First-principles data

Crystal & Symmetry & Functional & Result \\
\hline
Fe2 Ga2 Hf1 Ir2 Ti1 & P4̄m2, No. 115 & HSE06 & cell volume 110.7 Å³; number of formula units Z 1 \\
Y2ScGaN4 & R3m & PBEsol & cell volume (hexagonal axes) 294.5 Å³; number of formula units Z 3; volume per atom 12.27 Å³ \\
Be1 O9 Si4 & C2, No. 5 & r²SCAN & cell volume (56 atoms) 664.2 Å³ \\
Al2CS & R3m & PET-MAD-S 1.6+D3(BJ) (machine-learned potential) & cell volume (hexagonal axes) 181.5 Å³; number of formula units Z 3; volume per atom 15.13 Å³ \\
Ir2 Th1 Zn2 & P4/mmm, No. 123 & r²SCAN & cell volume 92.25 Å³; number of formula units Z 1 \\
Ni1 P1 Te1 & P3m1, No. 156 & LDA & cell volume 52.05 Å³; number of atoms in the cell 3 \\
Mo1 Nb1 Pd1 Ta1 & F4̄3m, No. 216 & MACE-MPA-0 (machine-learned potential) & cell volume 265.6 Å³; number of formula units Z 4 \\
C1 Ge2 Si3 & I4̄m2, No. 119 & PBEsol & cell volume (12 atoms) 205.4 Å³ \\
In3Cu5O4 & C2 & PBEsol & cell volume 387.5 Å³; number of atoms in the cell 24 \\
Cl5 K3 Na2 & Immm, No. 71 & MACE-MPA-0+D3(BJ) (machine-learned potential) & cell volume 544.9 Å³; number of formula units Z 2; volume per atom 27.25 Å³ \\
Hf1 Sc2 Zr5 & I4mm, No. 107 & r²SCAN & cell volume 376.0 Å³; number of formula units Z 2 \\
H2 La1 O2 Y1 & P4̄m2, No. 115 & LDA & cell volume (12 atoms) 156.5 Å³; volume per atom 13.04 Å³ \\
Al3 As4 Ga4 In1 Sb4 & Pm, No. 6 & PBEsol & cell volume 421.4 Å³; number of formula units Z 1 \\
LaMn2AsN2 & P21/m & r²SCAN & cell volume 187.6 Å³; number of formula units Z 2 \\
Br2 Cl2 K2 O2 Os1 & Fmmm, No. 69 & HSE06 & cell volume (Z = 4) 964.5 Å³; volume per atom 26.79 Å³ \\
FeOTe & Cmmm & r²SCAN & cell volume (Z = 2) 102.0 Å³ \\